Calculated properties

r²SCAN gives Ga3Y5 [P4/ncc, no. 130] an electrons outside the atoms per formula unit of 0.07.
r²SCAN gives La3Mg11 [Immm] an electrons outside the atoms per formula unit of 0.82.